First-principles data

Within r²SCAN+rVV10, monoclinic Sr₂ZnBiP (P2₁/m, monoclinic) is found to have a Cv(50 K) of 57.5 J/(mol K), a Cv(100 K) of 92.5 J/(mol K), a Cv(200 K) of 113.5 J/(mol K), a Cv(298 K) of 119.0 J/(mol K), a Cv(600 K) of 123.5 J/(mol K) and a Cv(1000 K) of 124.0 J/(mol K).
Within r²SCAN, monoclinic Sr₂CrPaS₆ (P2₁/c, monoclinic) is found to have a Cv(50 K) of 66 J/(mol K), a Cv(100 K) of 146 J/(mol K), a Cv(200 K) of 211 J/(mol K), a Cv(298 K) of 230 J/(mol K), a Cv(600 K) of 244 J/(mol K) and a Cv(1000 K) of 248 J/(mol K).
Within r²SCAN, rhombohedral InAsO₃ (R3m, rhombohedral) is found to have a Cv(50 K) of 22.0 J/(mol K), a Cv(100 K) of 47.0 J/(mol K), a Cv(200 K) of 79.0 J/(mol K), a Cv(298 K) of 96.5 J/(mol K), a Cv(600 K) of 116.0 J/(mol K) and a Cv(1000 K) of 121.5 J/(mol K).
Within r²SCAN+rVV10, cubic ordered Mg₀.₇₅Hg₀.₂₅Te (P4̄3m, cubic) is found to have a Cv(50 K) of 21.8 J/(mol K), a Cv(100 K) of 34.8 J/(mol K), a Cv(200 K) of 44.6 J/(mol K), a Cv(298 K) of 47.4 J/(mol K), a Cv(600 K) of 49.2 J/(mol K) and a Cv(1000 K) of 49.6 J/(mol K).
Within r²SCAN+U+rVV10, orthorhombic Tl₂MnF₅·H₂O (Cmcm, orthorhombic) is found to have a Cv(50 K) of 76 J/(mol K), a Cv(100 K) of 129 J/(mol K), a Cv(200 K) of 185 J/(mol K), a Cv(298 K) of 211 J/(mol K), a Cv(600 K) of 241 J/(mol K) and a Cv(1000 K) of 253 J/(mol K).
Within r²SCAN+U, rhombohedral Mn₃TeO₆ (R3̄, rhombohedral) is found to have a Cv(50 K) of 27 J/(mol K), a Cv(100 K) of 83 J/(mol K), a Cv(200 K) of 158 J/(mol K), a Cv(298 K) of 195 J/(mol K), a Cv(600 K) of 233 J/(mol K) and a Cv(1000 K) of 243 J/(mol K).
Within r²SCAN+rVV10, InSe (Pnnm) is found to have a Cv(50 K) of 21.8 J/(mol K), a Cv(100 K) of 37.4 J/(mol K), a Cv(200 K) of 46.0 J/(mol K), a Cv(298 K) of 48.0 J/(mol K), a Cv(600 K) of 49.4 J/(mol K) and a Cv(1000 K) of 49.8 J/(mol K). Experiment gives InSe (phase not stated) a heat capacity of 49.75 J/(mol K) (298.15 K).
rhombohedral Bi₂Se₂S (R3̄m, rhombohedral) was studied in r²SCAN+rVV10, where its Cv(50 K) equals 60.0 J/(mol K), its Cv(100 K) equals 97.5 J/(mol K), its Cv(200 K) equals 116.5 J/(mol K), its Cv(298 K) equals 121.0 J/(mol K), its Cv(600 K) equals 124.0 J/(mol K) and its Cv(1000 K) equals 124.5 J/(mol K).
NaCeSe2 (R-3m) was studied in r²SCAN+rVV10, where its Cv(50 K) equals 40.0 J/(mol K), its Cv(100 K) equals 76.0 J/(mol K), its Cv(200 K) equals 92.8 J/(mol K), its Cv(298 K) equals 96.4 J/(mol K), its Cv(600 K) equals 98.8 J/(mol K) and its Cv(1000 K) equals 99.6 J/(mol K).
Within r²SCAN, trigonal Hf₂N₂S (P3̄m1, trigonal) is found to have a Cv(50 K) of 19.0 J/(mol K), a Cv(100 K) of 48.0 J/(mol K), a Cv(200 K) of 80.0 J/(mol K), a Cv(298 K) of 97.5 J/(mol K), a Cv(600 K) of 116.0 J/(mol K) and a Cv(1000 K) of 121.5 J/(mol K).
orthorhombic PdCr₂O₆ (Pnnm, orthorhombic) was studied in r²SCAN+U, where its Cv(50 K) equals 9.9 J/(mol K), its Cv(100 K) equals 42.3 J/(mol K), its Cv(200 K) equals 114.3 J/(mol K), its Cv(298 K) equals 158.4 J/(mol K), its Cv(600 K) equals 204.3 J/(mol K) and its Cv(1000 K) equals 216.9 J/(mol K).
monoclinic Y₂(CN₂)₃ (C2/m, monoclinic) was studied in r²SCAN, where its Cv(50 K) equals 22 J/(mol K), its Cv(100 K) equals 75 J/(mol K), its Cv(200 K) equals 143 J/(mol K), its Cv(298 K) equals 178 J/(mol K), its Cv(600 K) equals 226 J/(mol K) and its Cv(1000 K) equals 250 J/(mol K).